Calculations on Rb₂CuBr₃ (Pnma, no. 62) with r²SCAN+rVV10 yield an electron m* (∥ b) of 0.29 m_e, an electron mass parallel to the c-axis of 0.40 m_e and an effective electron mass in the a direction of 0.42 m_e. With DFT (r2SCAN), we obtain for ThNbN₃ (Cmcm, no. 63) a magnitude of the Nb quadrupole coupling constant of 102 MHz and a highest pure quadrupole resonance frequency of niobium of 16.9 MHz. Calculations on RbCdAsCl₆ (P312, no. 149) with r²SCAN+rVV10 yield a conduction-band effective mass of 1.80 m_e. With r²SCAN+rVV10, we obtain for Ra₂CdAs₂ (Cmc2₁, no. 36) a distance to the convex hull of 0.0 meV/atom, a cohesive energy (E_coh) of 3.19 eV/atom, a theoretical density of 6.85 g/cm^3 and a formation enthalpy with spin-orbit coupling of -1.034 eV/atom. Calculations on HgCdTe₂ (Pnma, no. 62) (300 K) with r²SCAN+rVV10 yield a heat-carrier mean free path (median) of 5.7 nm, a median group velocity of heat-carrying phonons of 0.95 km/s and a median heat-carrier lifetime of 5.7 ps. With DFT (r2SCAN), we obtain for Ti₃Sn₇O₂₀ (Cmmm, no. 65) an average atomic basin volume of titanium from Bader analysis of 6.9 Å³, an average atomic basin volume of tin from Bader analysis of 9.8 Å³ and an average atomic basin volume of oxygen from Bader analysis of 12.9 Å³. With DFT (PBEsol), we obtain for BaTaNO₂ (P4mm, no. 99) a min. optical phonon freq. at Γ (imag. as negative) of 127.1 cm⁻¹. With DFT (r2SCAN), we obtain for Ni₆CuAu (P2/c, no. 13) (superlattice with 2/2 periodicity) (remark: doubtful: it includes the strain energy of another functional's geometry) a formation energy per atom of 0.08 eV/atom.